{"compound": "manganese vanadium sulfide (MnV₂S₄)", "space_group": "C2/m, monoclinic", "method": "r2SCAN", "mean spins with what they induce (Mn) [μB]": 4.63, "mean spins with what they induce (V) [μB]": 1.82}
{"compound": "Y₂NiGeO₆", "space_group": "P2₁/c, monoclinic", "method": "r2SCAN+U", "mean spins with what they induce (Ni) [μB]": 2}
{"compound": "CrMoSe₂S₂", "space_group": "P6̄m2, hexagonal", "method": "r2SCAN", "mean spins with what they induce (Cr) [μB]": 1.56}
{"compound": "Y₂Cr₂Ge₂C", "space_group": "C2/m, monoclinic", "method": "r2SCAN", "mean spins with what they induce (Cr) [μB]": 2.33}
{"compound": "BiFeO₃ (BFO)", "space_group": "R3̄, rhombohedral", "method": "r2SCAN+U", "mean spins with what they induce (Fe) [μB]": 5}
{"compound": "2Ha-tantalum diselenide", "method": "r2SCAN", "mean spins with what they induce (Ta) [μB]": 1.18}
{"compound": "KFe(SO4)2·H2O", "space_group": "P21/m", "method": "r2SCAN+U", "mean spins with what they induce (Fe) [μB]": 5}
{"compound": "barium iron zirconium oxide (Ba₃Fe₂ZrO₈)", "space_group": "P3̄m1, trigonal", "method": "r2SCAN+U", "mean spins with what they induce (Fe) [μB]": 5}
{"compound": "CoP₂O₆ (cobalt metaphosphate)", "space_group": "C2/c, monoclinic", "method": "r2SCAN+U", "mean spins with what they induce (Co) [μB]": 3}
{"compound": "CaCoZnGa2", "space_group": "P4/mmm", "method": "r2SCAN", "mean spins with what they induce (Co) [μB]": 1.09}
{"compound": "yttrium scandium zirconium antimonide (YSc₂ZrSb₂)", "space_group": "I4mm, tetragonal", "method": "r2SCAN", "mean spins with what they induce (Sc) [μB]": 0.75}